[r²SCAN] Sr2La3Si7 in P-62m: mean Bader atomic volume of strontium = 21.0 Å3, mean Bader atomic volume of lanthanum = 24.4 Å3, mean Bader atomic volume of silicon = 26.3 Å3